Simulation summary

[r²SCAN+rVV10] Cs1 Mn1 P2 Se7 (C2): saturation magnetic polarisation Js = 0.15 T, degree of spin polarisation at the Fermi energy = 100 %
[r²SCAN+rVV10] VWSe2S2 (P-6m2): saturation magnetic polarisation Js = 0.10 T
[r²SCAN+U] Np3 O12 Pa1 Rb2 (P-1): saturation magnetic polarisation Js = 0.066 T
[r²SCAN] AcInIO6 (P312): saturation magnetic polarisation Js = 0.081 T
[r²SCAN+rVV10] F5 In1 Nb1 (Imma): saturation magnetic polarisation Js = 0.093 T
[r²SCAN] Fe3CoP2 (Pmc21): saturation magnetic polarisation Js = 0.90 T, degree of spin polarisation at the Fermi energy = -26 %
[r²SCAN] VFe3Rh4 (Pmma): saturation magnetic polarisation Js = 1.23 T, degree of spin polarisation at the Fermi energy = -73 %
[r²SCAN+U] Ba5 O15 Ta1 Ti4 (Cmmm): saturation magnetic polarisation Js = 0.036 T, degree of spin polarisation at the Fermi energy = 92 %
[r²SCAN] Mn2 Rh3 Sn1 (Cmmm): saturation magnetic polarisation Js = 1.22 T, degree of spin polarisation at the Fermi energy = 16 %
[r²SCAN] Ag1 Ba1 F4 (C2/c): saturation magnetic polarisation Js = 0.12 T
[r²SCAN] Mn2 Ni1 O6 (P-31m): saturation magnetic polarisation Js = 0.28 T, degree of spin polarisation at the Fermi energy = 100 %
[r²SCAN] F6 Ga1 Sr1 (Fm-3m): saturation magnetic polarisation Js = 0.074 T, degree of spin polarisation at the Fermi energy = -100 %
[r²SCAN] Mn5 Mo1 V6 (Immm): saturation magnetic polarisation Js = 0.087 T, degree of spin polarisation at the Fermi energy = -27 %
[r²SCAN+rVV10] Ag1 La4 Se1 Te2 (P2/m): saturation magnetic polarisation Js = 0.024 T, degree of spin polarisation at the Fermi energy = -10 %
[r²SCAN] hexagonal close-packed Lu: saturation magnetic polarisation Js = 0.23 T, degree of spin polarisation at the Fermi energy = -10 %
[r²SCAN+U] Al2 Ce1 O6 Y1 (Imm2): saturation magnetic polarisation Js = 0.11 T